First-principles data

Within hybrid DFT (HSE06), GaPt2Ca2 (C2/m, monoclinic) is found to have a volume of the unit cell (Z = 2) of 213.6 Å³ and a volume per atom of 21.36 Å³.